formula  space group  functional  result
Li2HgSi2O6  R-3  MACE-MPA-0 (machine-learned potential)  cell volume V (hexagonal axes, 33 atoms) 471.0 Å³
Zr2WTiSi4  Pm  LDA  cell volume V 123.5 Å³; number of atoms in the cell 8; volume per atom 15.44 Å³
NaCl-type InTe  -  rev-vdW-DF2  cell volume V 242.8 Å³; number of formula units Z 4
InGa2Al3Sb6  P3m1  LDA  cell volume V (12 atoms) 348.4 Å³; volume per atom 29.04 Å³
Pd1 Si2 V2  P4/mbm  r²SCAN  cell volume V (Z = 2) 133.3 Å³
F1 Fr1 I1  R-3m  r2SCAN+rVV10  cell volume V (hexagonal axes) 744.5 Å³; number of atoms in the cell 18
Al3 Co1 Re2  P4/mmm  HISS  cell volume V 77.68 Å³; number of formula units Z 1
HfTaSi  P-62m  PBEsol  cell volume V 154.8 Å³; number of atoms in the cell 9
Li2 O7 W2  P-1  optB88-vdW  cell volume V (Z = 2) 273.2 Å³; volume per atom 12.42 Å³
Na1 Sb1 Te2  R-3m  HSE06  cell volume V (hexagonal axes, Z = 3) 377.8 Å³
MgTi4O8  F-43m  r²SCAN  cell volume V 598.5 Å³; number of formula units Z 4
rocksalt TaC  -  PBE  cell volume V (8 atoms) 89.82 Å³; volume per atom 11.23 Å³
Ba3 Se8 V2  I-43d  r²SCAN  cell volume V 3408 Å³; number of atoms in the cell 104
MnFe2Co3Ni6  Pmm2  MACE-MPA-0 (machine-learned potential)  cell volume V 135.2 Å³; number of atoms in the cell 12; volume per atom 11.26 Å³
Al2 Cu1 N4 P1  I-42m  HSEsol  cell volume V 156.6 Å³; number of formula units Z 2
MnFe  P4/mmm  MEAM (force field)  cell volume V 24.16 Å³; number of atoms in the cell 2
Fe1 K1 S3  R-3m  r²SCAN  cell volume V (hexagonal axes, 30 atoms) 641.6 Å³; volume per atom 21.39 Å³
Ge1 Pt1 Rh1 Tb1  Pna2_1  PBE  cell volume V 290.2 Å³; number of formula units Z 4
Fe2 O5 V1  P-1  r2SCAN+U  cell volume V (Z = 2) 196.2 Å³
As1 La2 O2 P1 Pd2  P4mm  r²SCAN  cell volume V (8 atoms) 146.4 Å³
Al2 Au2 In1 Sn1  P-4m2  BEEF-vdW  cell volume V 134.8 Å³; number of atoms in the cell 6; volume per atom 22.47 Å³
Ni1 Tc1 Ti2  Fm-3m  r²SCAN  cell volume V 225.3 Å³; number of formula units Z 4
Au3 Bi2 Sn2  C2/m  r2SCAN+rVV10  cell volume V 356.3 Å³; number of atoms in the cell 14
K2SiN2  I-42d  r²SCAN  cell volume V 1283 Å³; number of atoms in the cell 80; volume per atom 16.04 Å³
As2 Ba1 Fe1 Mn1  I-4m2  r²SCAN  cell volume V (Z = 2) 223.9 Å³
SnTiS4  P-3m1  PET-OMAD-S+D3(BJ) (machine-learned potential)  cell volume V (6 atoms) 114.6 Å³
Fe1 O6 Pb2 Sn1  P4/mmm  PBEsol  cell volume V (Z = 1) 124.5 Å³
Sc4Rh3Sb3  I-43d  r²SCAN  cell volume V 795.2 Å³; number of atoms in the cell 40; volume per atom 19.88 Å³
Ge1 La2 Mg1 O6  R3  r2SCAN+U  cell volume V (hexagonal axes, Z = 21) 2474 Å³
Ir17 La27 Ru1  P1  r²SCAN  cell volume V 1199 Å³; number of atoms in the cell 45
Sr6InAl  I4/mmm  PBEsol  cell volume V 661.3 Å³; number of formula units Z 2
BaSrLa2Ag8  Immm  r²SCAN  cell volume V 641.4 Å³; number of atoms in the cell 24